DFT results

According to r²SCAN, ZrFeB4 (space group Pbam) has an average volume per atom of 8.8 A^3/atom. According to r2SCAN with spin–orbit coupling, ordered Bi2Se2.5S0.5 (space group C2/m, no. 12) (remark: The undoped crystal's own electrons and holes change the coefficient by 10 μV/K or more up to 10²⁰ per cm³ at 300 K, up to 10²¹ at 600 K and up to 10²¹ at 900 K, and the second set's often at heavier doping and lower temperature too. Those values, of which some even have their sign reversed, hang on the overlap, and on giving electrons and holes the same relaxation time. r2SCAN can close a real gap. HSE06 gives these bands a gap of 0.07 eV) has a thermopower S (undoped, best-conducting direction, 300 K) of -44 μV/K, a thermopower S (undoped, best-conducting direction, 600 K) of -79 μV/K, a thermopower S (undoped, best-conducting direction, 900 K) of -86 μV/K, a 300 K undoped thermopower along the axis of second-highest σ of -15 μV/K, a 600 K undoped thermopower along the axis of second-highest σ of -73 μV/K and a 900 K undoped thermopower along the axis of second-highest σ of -88 μV/K. At the r²SCAN level, pseudobrookite TiSc2O5 shows a calculated density of 3.62 g/cm³ and an atomisation energy per atom of 7.02 eV per atom. At the Stillinger-Weber (force field) level, ordered Cd0.75Zn0.25Te (space group P-43m, no. 215) shows an average volume per atom of 32.5 A^3/atom.